formula & symmetry & case & theory & remark & surface energy per unit area [J m-2] \\
\hline
MnAl₂O₄ spinel(331) surface & No. 227 & - & r2SCAN+U & may be polar & 1.9 \\
Zr4NiBi2 & I4/mcm & (101) surface, 11.5 Å film & LDA & doubtful: it includes the strain energy of another functional's geometry & 1.6 \\
IrRh₃(111) surface & No. 221 & 8.8 Å film & PBEsol & - & 2.5 \\
LaPt₂ZnSi(100) surface & No. 129 & outermost layer LaPt₂ZnSi, subsurface LaPt₂ZnSi & r²SCAN & - & 1.1 \\
CsLi₄BaSrLaAl₁₂N₁₆(310) surface & No. 82 & - & r²SCAN & may be polar & 1.5 \\
perovskite CaSnO₃(010) surface & - & - & r²SCAN & - & 1.4 \\
Ta₄Ru₃Al(110) surface & No. 123 & 10.6 Å film & r²SCAN & - & 2.1 \\
Ni₂MnAl(110) surface & No. 225 & outermost layer Ni₂MnAl, subsurface Ni₂MnAl & r²SCAN & - & 1.9 \\